First-principles data

Formula; Symmetry; Theory; Result
Cd2MnSe3; Cc; r2SCAN+rVV10; "convex hull distance ΔE_hull 12 meV atom⁻¹; cohesive energy per atom 3.15 eV/atom; volumetric mass density 5.28 g/cm^3"
Ta9O21(PO4); I-4, No. 82; DFT-r2SCAN; "convex hull distance ΔE_hull 0.0 meV atom⁻¹; cohesive energy per atom 7.22 eV/atom; volumetric mass density 7.32 g/cm^3; formation energy with SOC -3.040 eV/atom"
CsGaSn2F8; P-1, No. 2; DFT-r2SCAN; "convex hull distance ΔE_hull 53 meV atom⁻¹; cohesive energy per atom 4.09 eV/atom; volumetric mass density 4.47 g/cm^3; formation energy with SOC -2.663 eV/atom"
K2SrPuO4; P2/m, No. 10; DFT-r2SCAN; "convex hull distance ΔE_hull 0.0 meV atom⁻¹; cohesive energy per atom 4.93 eV/atom; volumetric mass density 5.65 g/cm^3; formation energy with SOC -2.680 eV/atom"